First-principles data

Formula, Symmetry, Functional, Result
Ca6As2Se3, C2/m, r²SCAN+rVV10, cell volume 640.2 Å³; number of formula units Z 2
ZnHgMg2SeTe3, Pmm2, GGA-PBEsol, cell volume 244.9 Å³; number of formula units Z 1
Ti3TaSi2, Fmm2, PET-OMat-S (machine-learned potential), cell volume 377.3 Å³; number of formula units Z 4
InNaK2I4, P2/m, PET-MAD-S 1.6 (machine-learned potential), cell volume (8 atoms) 326.7 Å³
AlTl2RbF6, Fm-3m, r²SCAN, cell volume 693.6 Å³; number of formula units Z 4
Ca3Sb2, P-3m1, GGA-PBEsol, cell volume 160.0 Å³; number of formula units Z 1; volume per atom 31.99 Å³
IrScBiO6, P2_12_12, r²SCAN+rVV10, cell volume 228.8 Å³; number of formula units Z 2
SiC3, Pmm2, PBE+D3(BJ), cell volume 92.76 Å³; number of formula units Z 2
CuBaSbSe3, Pbam, r²SCAN+rVV10, cell volume (Z = 8) 1342 Å³
A-type La2O3, -, vdW-DF2, cell volume 88.87 Å³; number of formula units Z 1; volume per atom 17.77 Å³
Al4NiCo3, Im-3m, GGA-PBEsol, cell volume 182.3 Å³; number of formula units Z 2; volume per atom 11.39 Å³
cubic Laves phase Pd2Sr, -, revTPSS, cell volume (Z = 8) 476.6 Å³; volume per atom 19.86 Å³